Compound	Space group	Case	Theory	Remark	Result
tetragonal BaS$_3$	P$\bar{4}$2$_1$m	substitutional As on the S site (AsS), Wyckoff site 2c, atomic coordinates 0, 0.5, 0.21	r2SCAN+rVV10 with HSE06 band edges	-	zero phonon line (hole capture at charge -1) 1.28 eV; relaxation energy (hole capture at charge -1) 0.38 eV; mean phonon energy (hole capture at charge -1) 29 meV; lower bound on the Huang Rhys factor (hole capture at charge -1) 13.1; classical barrier to nonradiative capture (hole capture at charge -1) 0.53 eV; emission peak if radiative (hole capture at charge -1) 0.90 eV
Ga2SeS	Pnma	-	r2SCAN+D4	-	calculated excess of a free layer's least direct gap over its band gap 0.09 eV; depth of a free layer's highest filled level below the vacuum's 6.22 eV; step in the vacuum level across a free layer 0.00 eV; calculated excess of a free layer's band gap over the crystal's 0.88 eV; net moment of a free layer 0 μB per nm²
La2SiO4Se	Pbcm	Zr on La's site, site 4d at 0.38 0.54 0.25	r2SCAN with HSE06 band edges	-	zero phonon line (hole capture at charge 0) 2.01 eV; relaxation energy (hole capture at charge 0) 0.72 eV; mean phonon energy (hole capture at charge 0) 46 meV; lower bound on the Huang Rhys factor (hole capture at charge 0) 15.7; classical barrier to nonradiative capture (hole capture at charge 0) 0.57 eV; emission peak if radiative (hole capture at charge 0) 1.28 eV
tetragonal LaIr$_4$In$_2$Ge$_4$	I$\bar{4}$2m	Ir-193 Mossbauer data	r2SCAN meta-GGA	-	isomer shift against Ir metal (Ir) -0.39 mm/s
tetragonal Y$_2$RuAu	P4/mmm	-	r2SCAN meta-GGA	-	nearest neighbours (Y–Ru) 2.95 Å; nearest neighbours (Y–Au) 3.10 Å
tetragonal BiIn$_3$Te$_2$ (001) surface	I4/mmm	top layer Te, then In	r2SCAN+rVV10	-	tensile surface stress averaged over directions 1.2 N/m
rhombohedral BaPdZnAl	R3m	-	DFT-LDA	-	volume 23 Å³ per atom
GeSb2Se4	R-3m	holes	r2SCAN + spin-orbit coupling	The undoped crystal's own electrons and holes change the coefficient by 10 μV/K or more up to 10¹⁹ per cm³ at 600 K and up to 10¹⁹ at 900 K, and the second set's often at heavier doping and lower temperature too. Those values hang on the gap, and on giving electrons and holes the same relaxation time. r2SCAN usually makes a gap too narrow. HSE06 gives these bands a gap of 0.30 eV	Seebeck coefficient at 300 K (doping 1e+18 per cm³) 286 μV/K; Seebeck coefficient at 300 K (doping 1e+19 per cm³) 141 μV/K; Seebeck coefficient at 300 K (doping 1e+20 per cm³) 117 μV/K; Seebeck coefficient at 300 K (doping 1e+21 per cm³) 41 μV/K